## LuFe2O4 in R-3m, rhombohedral
r²SCAN results
Fe spin magnetic moment m_s: 3.55 μ_B